DFT results

## MgGaVO4 (P4_1)
r2SCAN+U results
V$_{zz}$(Mg): 0.24 ×10²¹ V/m²
η$_{Q}$(Mg): 0.63
absolute value of the nuclear quadrupole coupling constant of magnesium: 1.15 MHz
position of the highest-frequency peak in the magnesium NQR spectrum: 0.323 MHz
V$_{zz}$(Ga): -2.21 ×10²¹ V/m²
η$_{Q}$(Ga): 0.92

## monoclinic Ti$_{2}$AsSe$_{6}$ (C2/m)
r2SCAN+rVV10 results
absorption cross section per unit volume of a small sphere in water from 400 to 700 nm: 12 μm²/μm³
absorption cross section per unit volume of a small sphere in water from 700 to 1350 nm: 6.2 μm²/μm³

## Cu2FeF6 (C2/c)
HSE06 hybrid DFT results
calculated E$_{gap}$: 2.10 eV

## lutetium niobate (010) with a calcium fluoride (111) overlayer
r2SCAN+rVV10 results
work per unit area to separate the interface into two free surfaces: 1.08 J/m^2
closest atomic contact across the interface: 2.19 Å
interface dipole potential: -0.945 eV

## Li3Sr2TaN4 (Pnnm)
r2SCAN meta-GGA results
position of the strongest infrared absorption band: 617 cm⁻¹
maximum IR mode intensity: 1676 km/mol
summed IR intensity ΣI_IR: 8071 km/mol
highest LO frequency of the IR-active modes: 823 cm⁻¹

## ilmenite-type ZnGeO$_{3}$ (R$\bar{3}$), +2.4% biaxial strain parallel to (0001), zero out-of-plane strain
r2SCAN meta-GGA results
wavenumber of the lowest-lying optical phonon at the Brillouin zone centre (negative if imaginary): 115.8 cm⁻¹
mean clamped-ion dielectric constant: 4.157
polarization-averaged long-wavelength refractive index: 2.039
n$_{e}$ − n$_{o}$: -0.067

## ZnTe (F-43m), interstitial W
r2SCAN+rVV10 with HSE06 band edges results
zero-phonon line (ZPL) for hole capture at q = 0: 1.35 eV
lattice reorganization energy λ (h⁺ capture, initial q = 0): 0.20 eV
⟨ħω⟩ (h⁺ capture, initial q = 0): 17 meV
S (Huang–Rhys, lower bound) for h⁺ capture at q = 0: 12.1
classical NMP hole-capture barrier (initial charge state 0): 1.61 eV
PL peak position for radiative hole capture by the 0 charge state: 1.14 eV

## trigonal Pd$_{2}$Pt$_{4}$Cu$_{3}$ (P3m1)
r2SCAN meta-GGA results
real relative permittivity (n² − k²) at 633 nm: -14
Im(ε) at 633 nm: 17

## monoclinic NiPt$_{2}$Se$_{6}$ (C2/m)
HSE06 + SOC results
S (undoped, third-best conducting axis, 300 K): -302 μV/K
S (undoped, third-best conducting axis, 600 K): -222 μV/K
S (undoped, third-best conducting axis, 900 K): -187 μV/K

## hexagonal HfTaNi$_{6}$ (P$\bar{6}$m2)
r2SCAN meta-GGA results
ħω_p (intraband, unscreened): 3.11 eV
minimum unscreened plasma energy over polarizations: 2.57 eV
lowest plasmon excitation energy: 10.71 eV
absorptance averaged over the solar spectrum in the opaque limit: 41 %
visible light transmission (VLT) through a 10 nm film: 12 %
spectral width of the indefinite-permittivity range: 0.11 eV

## rhombohedral MgSi$_{10}$C$_{10}$ (R3m), (11$\bar{2}$3) surface
r2SCAN meta-GGA results
remark: may be polar
surface energy per unit area: 3.09 J/m^2

## Pnma Cr3C2(001) on I-42d CdSnAs2(100)
r2SCAN+rVV10 with HSE06 band edges results
remark: this method failed a lab check: a barrier's change between two metals on one substrate
n-SBH: -0.01 eV
p-SBH: 0.20 eV